ClCu₃GeS₃ (space group R3m, #160) | r2SCAN meta-GGA | net magnetic moment: 0.00 μB/formula unit
AsIn₇P₆ (space group R3, #146) | r2SCAN+rVV10 | net magnetic moment: 0.00 μB/formula unit
YScNi (space group P-62m) | BEEF-vdW | net magnetic moment: 0.00 μB/formula unit
PdIn4 (space group P4/nbm) | optB86b-vdW | net magnetic moment: 0.00 μB/formula unit
Hg₃Sr (space group P6₃/mmc, #194) | r2SCAN+rVV10 | net magnetic moment: 0.00 μB/formula unit
Ba₂O₆TaYb (space group I4/m, #87) | r2SCAN meta-GGA | net magnetic moment: 1.0 μB/formula unit
cobaltite (AsCoS) | r2SCAN+rVV10 | net magnetic moment: 0.00 μB/formula unit
HfNiTe (space group P4/nmm, #129) | r2SCAN+rVV10 | net magnetic moment: 0.00 μB/formula unit
RbCrCl3 (space group C2/m) | r2SCAN meta-GGA | net magnetic moment: 0.00 μB/formula unit
AgTi (space group Fd3̄m, #227) | HSE12s (remark: another spin order may be lower) | net magnetic moment: 2.01 μB/formula unit
AuPbSe₃ (space group I4/mcm, #140) | r2SCAN+rVV10 | net magnetic moment: 0.00 μB/formula unit
AgRu (space group P6̄m2, #187) | DFT-LDA (remark: doubtful) | net magnetic moment: 0.00 μB/formula unit
MnFeCo3Ni3 (space group P-4m2) | vdW-DF2 (remark: another spin order may be lower) | net magnetic moment: 12.87 μB/formula unit
Pr2Ti2O5S2 (space group I4/mmm) | HSE06 hybrid DFT (remark: other calculations of this phase find no net moment) | net magnetic moment: 4.00 μB/formula unit
AuClCs₂F₈ (space group Immm, #71) | r2SCAN meta-GGA | net magnetic moment: 0.00 μB/formula unit
CrIrBr6 (space group C2) | r2SCAN+U+rVV10 | net magnetic moment: 3.00 μB/formula unit
Ba(BrO3)2 (space group Fdd2) | r2SCAN meta-GGA | net magnetic moment: 0.00 μB/formula unit
La₂MgS₆Zr (space group P2₁/c, #14) | r2SCAN+rVV10 | net magnetic moment: 0.00 μB/formula unit
C15 LaRh₂ (space group Fd3̄m, #227) | r2SCANh | net magnetic moment: 0.00 μB/formula unit
V3(PO4)4 (space group C2/c) | r2SCAN+U+rVV10 | net magnetic moment: 3.00 μB/formula unit
KNa(OH)2 (space group P21/m) | r2SCAN meta-GGA | net magnetic moment: 0.00 μB/formula unit
B₂O₄V (space group C2/c, #15) | r2SCAN+U | net magnetic moment: 0.00 μB/formula unit
NiMn2Te4 (space group P21/c) | r2SCAN+rVV10 | net magnetic moment: 0.00 μB/formula unit
Pd₃SbTi₂ (space group C2/m, #12) | r2SCAN meta-GGA | net magnetic moment: 1.49 μB/formula unit
Cd₅HgLi₁₂S₁₂ (space group Cmm2, #35) | r2SCAN+rVV10 | net magnetic moment: 0.00 μB/formula unit
Cu₃Mn₂Pd₄ (space group C2/m, #12) | r2SCAN meta-GGA | net magnetic moment: 0.00 μB/formula unit
CuGdO₂ (space group R3̄m, #166) | HISS (remark: other calculations of this phase find no net moment) | net magnetic moment: 7.0 μB/formula unit
O₁₀W₂Zr₃ (space group P2₁/c, #14) | HSE06 hybrid DFT | net magnetic moment: 0.00 μB/formula unit
Li₃MnO₁₂P₃V (space group P1̄, #2) | r2SCAN+U | net magnetic moment: 0.00 μB/formula unit
Mn5Ir (space group Cmmm) | r2SCAN meta-GGA (remark: the magnetic order is undecided) | net magnetic moment: 3.01 μB/formula unit
CoGeLa (space group P4/nmm, #129) | r2SCAN+rVV10 (remark: other calculations of this phase find no net moment) | net magnetic moment: 1.36 μB/formula unit
BaH₆Mo (space group R3̄m, #166) | DFT-LDA (remark: another spin order may be lower) | net magnetic moment: 2.03 μB/formula unit